Simulation summary

r2SCAN+rVV10 predicts that ZrTiSe2S4 (space group Pm) has a net moment per formula unit of 0.00 μB.